At the PET-OMat-S (machine-learned potential) level, Mo$_{2}$RhTi$_{2}$ (I4/mmm, #139) shows an E$_{form}$ of -0.47 eV atom⁻¹. At the r2SCAN+rVV10 with HSE06 band edges level, a V$_{Te}$ center in vacancy-ordered double perovskite Cs$_{2}$I$_{6}$Te (assuming phase equilibrium with the bulk decomposition products) shows a formation energy at the VBM for charge state -2 of 5.35 eV, a formation energy at the VBM for charge state -3 of 7.46 eV and a formation energy at the VBM for charge state -4 of 9.54 eV. At the r2SCAN+U level, BaBiCoO4 (P-1) shows an elastic constant C$_{44}$ of 15.4 GPa, an elastic constant C$_{55}$ of 19.0 GPa, an elastic constant C$_{66}$ of 13.6 GPa, an elastic constant C$_{14}$ of -1.3 GPa, an elastic constant C$_{15}$ of 5.7 GPa and an elastic constant C$_{16}$ of 2.6 GPa. At the HSE06 level, the (110) surface of Ca3BN3 (P4/mmm) (ending in Ca3BN3 over Ca3BN3, from the bulk band edges) shows a surface ionization energy of 2.86 eV. According to r2SCAN+SOC, NaO$_{6}$Si$_{2}$Y (P2$_{1}$/c, #14) has a SOC-corrected r2SCAN band gap of 5.46 eV. At the r2SCAN shifted to the HSE06 gap level, BLi$_{2}$N$_{2}$Rb (I4/mmm, #139) shows a refractive index at 589 nm (E ⊥ c) of 1.83 and a refractive index along the c axis at 589 nm of 2.07. At the r2SCAN+U level, Gd$_{7}$Mo$_{6}$O$_{30}$Sc (R$\bar{3}$, #148) (remark: the magnetic order is undecided) shows a site magnetic moment (max.) of 6.93 Bohr magnetons, a spontaneous magnetization of 1.06 T and an energetic preference for ferromagnetism over the lowest-lying alternative ordering of 0.0 meV per magnetic atom. At the r2SCAN+U level, a random alloy of V0.5Ru0.5O2 (Pmma) shows a mixing enthalpy of 18.9 meV atom⁻¹, a regular-solution interaction parameter of 0.227 eV per shared site, a net magnetic spin moment μ$_{spin}$ of 0.16 μ_B/atom, a density of 5.85 g cm⁻³ and a relative volume deviation from Vegard's law of 0.5 %. According to HSE06, Ge$_{2}$O$_{8}$PaSc (I$\bar{4}$m2, #119) has a calculated smallest direct band-gap energy E$_{g}$,dir of 5.12 eV, a calculated E$_{g}$ (with SOC) of 4.75 eV and a calculated direct gap E$_{g}$,dir with spin-orbit coupling included of 4.83 eV. According to r²SCAN, ZrTiVMnGe2 (Pmc21) has a site magnetic moment (max.) of 3.20 Bohr magnetons, a spontaneous magnetization of 0.11 T and an unsigned degree of spin polarisation at E$_{F}$ of 1 %. At the MACE-MPA-0 (machine-learned potential) level, Al$_{2}$LaLuO$_{6}$ (Imm2, #44) shows a V/N of 10.7 Å3/atom. At the r2SCAN+rVV10 level, SeSn$_{3}$ (Pmm2, #25) shows a V/N of 27.3 Å3/atom. According to HSE06, HgTe (P3221) (+2% biaxial strain in the (11-20) plane) has a lowest optical-branch frequency at the BZ center (negative for an imaginary mode) of 16.65 1/cm. At the r2SCAN+U level, Cr$_{2}$Mo$_{4}$O$_{9}$ (P$\bar{3}$c1, #165) shows a net magnetization of 0.00 μ_B/atom. According to r2SCAN+U, FeNaNdO$_{6}$W (P2$_{1}$, #4) has a W–O nearest-neighbor distance of 1.82 Å, a Fe–O nearest-neighbor distance of 2.04 Å, a Na–O nearest-neighbor distance of 2.35 Å and a Nd–O nearest-neighbor distance of 2.37 Å. At the r2SCAN+SOC level, Nb3Co8Zn (R3m) shows an anisotropy constant K of -0.054 MJ/m³, a magnetocrystalline anisotropy energy of -0.0064 meV per magnetic atom and a spin magnetisation of 0.95 T. At the r²SCAN level, natisite-type Li$_{2}$O$_{5}$SiTi shows a V/N of 10.1 Å3/atom. At the r²SCAN level, Fe$_{13}$HgPr$_{6}$ (I4/mcm, #140) shows a size of the spin moment μ$_{S}$ per praseodymium atom with spin-orbit interaction, neglecting 4f moments of 0.28 Bohr magnetons and a total spin moment without the 4f contribution (with SOC) of 30.50 μB per formula unit. According to r2SCAN+rVV10, CsTl3Cl4 (Cmmm) has a mean Bader effective charge Q$_{B}$ of Cs of 0.84 e, a mean Bader effective charge Q$_{B}$ of Tl of 0.73 e and a mean Bader effective charge Q$_{B}$ of Cl of -0.76 e. At the r²SCAN level, Mg2GaSi (Amm2) shows a real part ε$_{1}$ of the complex permittivity for 633 nm light of 20 and an imaginary part of the dielectric constant at a wavelength of 633 nm of 13. At the PBEsol+DMFT at 600 K, paramagnetic level, O$_{6}$Os$_{2}$Ru (P4$_{2}$/mnm, #136) (double counting: following, bands: pbesol, kelvin: 600) shows a DMFT gap in the paramagnetic phase of 0.0 eV, an effective mass enhancement from dynamical mean-field theory of 1.10, a Sommerfeld coefficient γ per formula unit from DMFT of 15.9 mJ/(mol K²), a largest dynamically screened local magnetic moment along a single axis in the paramagnetic phase (DMFT) of 0.20 Bohr magnetons and a max. local √⟨m_z²⟩ (DMFT) of 1.37 Bohr magnetons. According to r²SCAN, Ca$_{2}$O$_{5}$Y$_{2}$ (Pnma, #62) has a V/N of 13.9 Å3/atom. Experiment gives LaSb (NaCl type, Fm-3m) a band gap of 0 eV (a metal, no gap). According to HSE06, LaSb (P6$_{3}$/mmc, #194) has a calculated band-gap energy of 0.00 eV. According to DD-RSH-CAM, a H$_{i}$ center in ilmenite O$_{3}$SnZn has a transition level ε(+/0) measured from the VBM of 4.62 eV and a transition level ε(+/0) measured down from the CBM of 0.02 eV.